Simulation summary

When Tl2BiSbSe4 (C2/m) is calculated with PET-OMat-S (machine-learned potential), the volume of the conventional unit cell is 480.4 Å³ and the number of atoms in the cell is 16.
When Al2TeSe (P-6m2) is calculated with vdW-DF2, the cell volume is 247.9 Å³ and the number of atoms in the cell is 8.
We ran r²SCAN on CdGeAsSb (Cc) and found that its volume of the unit cell is 452.5 Å³ and its number of atoms in the cell is 16.
When Sn4As3P (Pm-3m) is calculated with SevenNet-0 (machine-learned potential), the unit cell volume is 192.2 Å³ and the number of formula units Z is 1.